Computed values

| Crystal | Symmetry | System | experiment | Method | Remark | Result |
|---|---|---|---|---|---|---|
| Au4GeSb3 | Pm-3m, no. 221 | neutral Sb-on-Ge antisite, relative to the pure elements, supercell of 32 atoms | - | r²SCAN | - | formation energy -0.54 eV |
| La2SSe2 | C2/m | - | - | GGA-PBEsol | - | electron effective mass 0.57 m_0 |
| Ti2SiSb3 | P-4m2 | - | - | r²SCAN | metallic, and in good metals electrons carry most of the heat | Wiedemann–Franz estimate of κe at T = 300 K 19 W/m·K; B/G 1.44; longitudinal speed of sound 5.38 km s⁻¹; shear wave velocity 3.23 km s⁻¹; average elastic wave velocity vm 3.58 km s⁻¹; θD 393 K; κL,min 0.90 W/m·K |
| vuagnatite (CaAlSiO4(OH)) | - | - | - | r²SCAN | - | magnitude of e²qQ/h at the Al site 8.85 MHz; max. NQR freq. (Al) 2.40 MHz; zz component of the H electric-field-gradient tensor in its principal axis system 2.11 ×10²¹ V/m²; asymmetry parameter of the electric field gradient at H 0.04; magnitude of e²qQ/h at the H site 0.145 MHz; max. NQR freq. (H) 0.111 MHz |
| Ba3Rh2MoO9 | P63/mmc | - | - | r²SCAN shifted to the HSE06 gap | - | n∞ 2.61; optical permittivity ε_opt 6.83; n at 589 nm 2.98; optical birefringence (λ → ∞) 0.078; 589 nm birefringence 0.142; direct optical absorption onset E_onset at 1 μm⁻¹ 2.49 eV |
| indium(III) nitride | - | In-on-N antisite | - | HSE | further charges may be stable | trap level Et − Ev (3+/4+) 0.60 eV; trap depth Ec − Et (3+/4+) 0.07 eV; trap level Et − Ev (2+/3+) 0.63 eV; trap depth Ec − Et (2+/3+) 0.04 eV; trap level Et − Ev (1+/2+) 0.66 eV; trap depth Ec − Et (1+/2+) 0.02 eV |
| Na8SnP4 (sodium tin phosphide) | Fd-3m, no. 227 | - | - | r²SCAN | - | theoretical minimum direct band gap 1.02 eV; theoretical electronic band gap Eg with SOC included 0.98 eV |
| ordered Al2Se1.5S1.5 | Cm, no. 8 | - | - | r²SCAN+D4 | doubtful: it includes the strain energy of another functional's geometry | E_mix (ref. Al2Se3 and Al2S3, both P3m1) 12.05 meV per atom |
| C36H30Cl4O2P2Ti | P-1 | - | - | r²SCAN+rVV10 | - | hole mass 4° off the a-axis 7.8 m_0; hole effective mass at 8° from the b axis 33 m_0 |
| hcp yttrium | P63/mmc, no. 194 | - | C33 = 76.9 GPa (hcp, single crystal, 300 K), C44 = 24.31 GPa (hcp, single crystal, 300 K) | BEEF-vdW | - | C33 80.8 GPa; C44 25.6 GPa |
| LaPtZnGa2 | Imm2 | - | - | r²SCAN | - | La 5d orbital occupancy per atom 2.1; occupied La 5d band center relative to the Fermi level -2.52 eV; La 4f orbital occupancy per atom 0.2; occupied La 4f band center relative to the Fermi level -1.76 eV; Pt 5d orbital occupancy per atom 9.0; occupied Pt 5d band center relative to the Fermi level -3.42 eV |
| Ca2PdPt4Si3 (calcium palladium platinum silicide) | P-4m2, no. 115 | - | - | r²SCAN | - | calculated density 9.87 g/cm³ |
| AgPdO3 (silver palladium oxide) | Cmmm, no. 65 | - | - | r²SCAN | - | unscreened Drude plasma frequency ħω_p 1.75 eV; minimum unscreened ħω_p over polarizations 1.36 eV; lowest plasmon energy 8.78 eV; percentage of solar radiation absorbed by an opaque slab 59 %; T_lum (film thickness 10 nm) 32 %; width of the energy range where the principal components of Re ε differ in sign 0.11 eV |
| Se | P3121 | - | - | DFT-LDA | - | lowest zone-center optical phonon frequency (negative if imaginary) 135.6 cm⁻¹ |
| AgYTe2 (silver yttrium telluride) | R3m, no. 160 | - | - | HSE06+D3(BJ) | - | theoretical smallest direct gap 1.555 eV |
| CsLi3Si4O10 | C2/m, no. 12 | - | - | HSE | - | theoretical minimum direct band gap 6.36 eV |
| La4CuIn12 intermetallic | Im-3m, no. 229 | - | - | r²SCAN | - | La 5d partial density of states at the Fermi level per eV per La atom 0.53; La 4f partial density of states at the Fermi level per eV per La atom 0.14; Cu 3d partial density of states at the Fermi level per eV per Cu atom 0.12; In 5s partial density of states at the Fermi level per eV per In atom 0.089; In 5p partial density of states at the Fermi level per eV per In atom 0.25 |
| SrAlIO6 | P-31c | - | - | r²SCAN | - | vibrational Helmholtz energy A_vib at 50 K 77 meV per atom; vibrational Helmholtz energy A_vib at 100 K 76 meV per atom; vibrational Helmholtz energy A_vib at 200 K 68 meV per atom; vibrational Helmholtz energy A_vib at 298 K 54 meV per atom; vibrational Helmholtz energy A_vib at 600 K -23 meV per atom; vibrational Helmholtz energy A_vib at 1000 K -179 meV per atom |
| TiVSn2O8 (titanium vanadium tin oxide) | Immm, no. 71 | - | - | HSE | - | magnetization M 0.08 μB/atom |
| ThZrBe2Si2 (thorium zirconium beryllium silicide) | P-3m1, no. 164 | - | - | r²SCAN | - | average energy of a set of vacancies 2.66 eV |
| PbTiO3 (100) (P4mm) with a CdTe (110) (F-43m) overlayer | - | - | - | r²SCAN+rVV10 with HSE06 band edges | - | ΔEv (film relative to the substrate) 1.38 eV; ΔEc (film relative to the substrate) -0.19 eV |
| Li3CeBi2 intermetallic | P-3m1, no. 164 | - | - | DFT-LDA | - | magnetization M 0.16 μB/atom |
| Ba4Ga2O7 (barium gallium oxide) | P21/c, no. 14 | K at the Ba position, site multiplicity 4, Wyckoff letter e, coordinates 0.25 0.55 0.79 | - | DD-RSH-CAM | further charges may be stable | trap level Et − Ev (1-/0) 2.04 eV; trap depth Ec − Et (1-/0) 4.53 eV |
| Tl2WO4 | P-3m1 | electrons | - | HSE06 with spin–orbit coupling | - | S (300 K, doping 1e+18 cm⁻³) -650 μV/K; S (300 K, doping 1e+19 cm⁻³) -452 μV/K; S (300 K, doping 1e+20 cm⁻³) -257 μV/K; S (300 K, doping 1e+21 cm⁻³) -76 μV/K |
| C13H15BrO3 | P21, no. 4 | - | - | r²SCAN+rVV10 | - | G-modulus 4.7 GPa; elastic modulus (E) 12.3 GPa; Poisson's coefficient ν 0.32; calculated density 1.61 g/cm³; B 9.7 GPa; universal elastic anisotropy index 4.1 |
| SrBe2N2 (strontium beryllium nitride) | I4/mcm, no. 140 | S at the N position | - | r²SCAN with HSE06 band edges | - | trap level Et − Ev (0/1+) 3.02 eV; trap depth Ec − Et (0/1+) 0.04 eV |
| Zr2Ti2VN5 (zirconium titanium vanadium nitride) | R-3m, no. 166 | Sn at the Zr position, substituted fraction x = 1/8 | - | HSE | doubtful: the cell isn't fully relaxed | substitution energy 6.30 eV |
| Sr2TaNbO7 (strontium tantalum niobium oxide) | Cm, no. 8 | - | - | GGA-PBEsol | - | static dielectric constant 10.6 |
| Co2PdP | Cmcm | - | - | r²SCAN | - | ρλ along the worst axis 16.5 ×10⁻¹⁶ Ω m²; charge-current spin polarization Pj 45 % |
| ScHf4C3N2 | R-3m, no. 166 | - | - | r²SCAN | - | Sc 3d partial density of states at the Fermi level per eV per Sc atom 0.22; Hf 5d partial density of states at the Fermi level per eV per Hf atom 0.16; C 2p partial density of states at the Fermi level per eV per C atom 0.12; N 2p partial density of states at the Fermi level per eV per N atom 0.049 |
| Ag2CoPdF6 (silver cobalt palladium fluoride) | P-1, no. 2 | - | - | r²SCAN+U | - | formation enthalpy -1.60 eV atom⁻¹ |
| LuTa7O19 (lutetium tantalum oxide) | P-6c2, no. 188 | - | - | r²SCAN | - | largest component of the Pockels tensor 0.09 pm/V; max. electro-optic FOM (n³r) 1.04 pm/V; largest n³r divided by the dielectric constant along the field 0.03 pm/V |